CsBa2TlI6 (R3) by PET-MAD-S 1.6 (machine-learned potential) => formation energy -1.87 eV per atom
Ba4Ga4SnSe12 (P-421c) by rev-vdW-DF2 => formation energy -1.20 eV per atom
PrMg2Au4 (I4/mmm) by r2SCAN meta-GGA => formation energy -0.74 eV per atom
CaSbO2At (Cmcm) by r2SCAN meta-GGA => formation energy -1.93 eV per atom